Computed values

- barium iridium phosphide (BaIr2P2) [I4/mmm, tetragonal]: PBEsol smallest principal value of the phonon-limited resistivity tensor at 300 K 34.58 μΩ-cm, electrical resistivity anisotropy ratio (max/min) 1.05, phonon-limited electrical resistivity at 77 K from the Ziman formula 5.95 μΩ-cm, temperature coefficient of resistivity (TCR) due to electron-phonon scattering at 300 K 0.37 % per K, Drude scattering time τ at 300 K 7.2 fs, Drude plasma frequency ωp from PBEsol 4.36 eV
- lithium platinum hydride (Li2PtH3) [Immm, orthorhombic]: r2SCAN smallest principal value of the phonon-limited resistivity tensor at 300 K 4.63 μΩ-cm, electrical resistivity anisotropy ratio (max/min) 118.41, phonon contribution to the resistivity at 77 K (Ziman formula, r2SCAN meta-GGA) 1.01 μΩ-cm, temperature coefficient of resistivity (TCR) due to electron-phonon scattering at 300 K, calculated with r2SCAN 0.523 % per K, Drude mean free time of electrons at 300 K from the r2SCAN functional 17.3 fs, ħω_p (r²SCAN) 5.83 eV